* Hf6RhSe2 (P-62m, #189): DFT (r2SCAN) states at Fermi level with spin-orbit coupling 0.51 per eV per atom
* SrYAgS3 (C2/m), electrons: r2SCAN+SOC highest power factor over relaxation time (300 K) 3.3 ×10¹⁰ W/(m K² s), highest power factor over relaxation time (600 K) 9.2 ×10¹⁰ W/(m K² s), highest power factor over relaxation time (900 K) 16 ×10¹⁰ W/(m K² s)